Q: What does r2SCAN+rVV10 give for MnCr2Te4 (space group Fd-3m)?
A: The net spin moment is 1.57 μ_B/atom.